{"compound": "mullite-type Al4Bi2O9", "method": "r²SCAN+rVV10", "rigidity modulus [GPa]": 80, "modulus of elasticity [GPa]": 198}